{"formula": "ScPo", "sg": "No. 194", "xc": "PBEsol", "net magnetic moment [μB per formula unit]": 0.00}
{"formula": "B20 MnSi", "sg": "P213", "xc": "LDA", "net magnetic moment [μB per formula unit]": 1.00}